[r²SCAN] Bi1 Hf8 (I4/mmm, tetragonal): real part of the dielectric function at 633 nm = 0.88, imaginary dielectric function ε2(633 nm) = 19
[r²SCAN] ordered In₀.₅Ga₀.₅Te (I4/mcm, tetragonal), -1.5% strain applied along the [100] axis (remark: doubtful: differences from other cells or methods may come from unequal k-meshes, smearings or other settings): lowest zone-centre optic mode frequency (negative when imaginary) = -35.99 1/cm
[PBEsol] Cu4 Np1 O5 (I4/m, tetragonal): lowest zone-centre optic mode frequency (negative when imaginary) = -26.71 1/cm
[r²SCAN] Ga1 La3 Ni3 (Cmcm, orthorhombic): hyperbolic spectral bandwidth Δ(ħω) = 0.00 eV, average interband contribution to Im(ε) in the 800–2500 nm range = 49
[HSE06] Hf2 Mg1 N4 Sc1 (Imma, orthorhombic): computed bandgap energy = 0.0 eV
[HSE06] As1 Hg1 La1 O1 (P4/nmm, tetragonal): computed direct band gap = 0.850 eV
[HSE06] 4H-silicon carbide, complex formed by a C-on-Si antisite and the O interstitial (remark: C_Si–O_i can rearrange into a lower defect): association energy ((C_Si-Oᵢ)⁰ formed from C_Si⁰ + Oᵢ⁰, positive = bound) = 1.03 eV
[r2SCAN+rVV10 with HSE06 band edges] P6₃/mmc Sm (0001)/Fm3̄m CaO (100) Schottky contact (remark: this method failed a lab check: a barrier's change between two metals on one substrate; 4f levels left out): φBn = 0.851 eV, φBp = 4.46 eV
[r²SCAN] Ta6W5Rh (Immm): volume = 17 Å³/atom
[r2SCAN+rVV10] Ge1 P4 Sr4 (P4̄3n, cubic): average Bader volume of Sr = 20.1 Å³, average Bader volume of Ge = 15.0 Å³, average Bader volume of P = 37.0 Å³
[r2SCAN+rVV10 shifted to the HSE06 gap] C₁₂H₈N₄O₁₄Pr₂ (C2/c, monoclinic): real part of the refractive index at 589 nm with the electric field 9° off the a axis = 1.59, refractive index for 589 nm light polarised parallel to the b-axis = 1.77, refractive index n for 589 nm light polarised almost normal to the a–b plane = 1.83
[r2SCAN+rVV10] film of Ia3̄ Y₂O₃ (110) on P2₁/m HfSe₃ (001): ideal work of separation = 0.455 J/m2, closest atomic contact across the interface = 3.08 Å, interface dipole = -0.312 eV